DFT results

rocksalt TaC
functional: PBEsol
directionally averaged linear coefficient of thermal expansion (CTE) at 300 K: 5.322 ppm/°C
overall Grueneisen parameter (T = 300 K): 1.978
C<sub>p</sub> at 300 K: 37.28 J/(mol K)
standard entropy at 298.15 K: 41.44 J/(mol K)
lab value: linear thermal expansion coefficient = 6.61 10⁻⁶/K (face-centred cubic), heat capacity = 8.79 cal/(mol K) (298 K), standard entropy = 10.1 cal/(mol K) (298 K, S298 - S0, without zero-point entropy)